| crystal | symmetry | case | method | result |
|---|---|---|---|---|
| rubidium copper oxide (RbCu3O2) | P-3m1 | - | r2SCAN | average QTAIM atomic volume of Rb 28.5 Å3; average QTAIM atomic volume of Cu 18.5 Å3; average QTAIM atomic volume of O 16.4 Å3 |
| CdV2O2F8 | P-1 | - | r²SCAN+rVV10 | average electron effective mass 40.00 m_0 |
| Ca2CoRhN2 | Pmmm | - | r²SCAN+SOC | Co orbital magnetic moment (spin quantization axis along c) 0.061 Bohr magnetons; Rh orbital magnetic moment (spin quantization axis along c) 0.004 Bohr magnetons; m_orb(Co) for M ∥ b 0.067 Bohr magnetons; m_orb(Rh) for M ∥ b 0.007 Bohr magnetons |
| intermetallic MgTiIrAl(1 1 0) | F-43m | MgTiIrAl-terminated, with MgTiIrAl beneath, from the bulk band edges | r2SCAN | E_vac − E_CBM 3.13 eV |